Simulation summary

Cs4AuBr3 (Cmmm, orthorhombic) by DFT-PBEsol -> unit cell volume (16 atoms) 739.9 Å³
Ge3Si3N8 (P-6, hexagonal) by SevenNet-0 (machine-learned potential) -> unit-cell volume 162.2 Å³, number of atoms in the cell 14
BeAs (P4/nmm, tetragonal) by r²SCAN+rVV10 -> cell volume 68.08 Å³, number of formula units Z 2, volume per atom 17.02 Å³
Ba3Pb5O12 (R3, rhombohedral) by DFT-r2SCAN -> cell volume (hexagonal axes) 940.2 Å³, number of atoms in the cell 60
V2W6Mo (P-3m1, trigonal) by DFT-r2SCAN -> unit-cell volume 137.8 Å³, number of formula units Z 1
Y3ScO4(O2)2 (C2/m, monoclinic) by r²SCAN+rVV10 -> cell volume V 594.7 Å³, number of atoms in the cell 48, volume per atom 12.39 Å³
K2NiF4-type Rb2ZnF4 (I4/mmm, tetragonal) by DFT-PBEsol -> unit cell volume (14 atoms) 232.0 Å³, volume per atom 16.57 Å³
ScHf2As (Cmcm) by r²SCAN+D3(BJ) -> unit cell volume (Z = 4) 322.5 Å³, volume per atom 20.15 Å³
La4Hf2TiO12 (R-3, rhombohedral) by MACE-MPA-0 (machine-learned potential) -> cell volume (hexagonal axes, 57 atoms) 759.8 Å³, volume per atom 13.33 Å³
TaRuN2 (P321) by DFT-PBEsol -> unit cell volume 130.6 Å³, number of formula units Z 3
YAM (Y4Al2O9) by DFT-r2SCAN -> unit cell volume (60 atoms) 814.8 Å³
Hf3TiFe8 (R3m) by DFT-PBEsol (remark: doubtful) -> unit cell volume (hexagonal axes) 477.5 Å³, number of formula units Z 3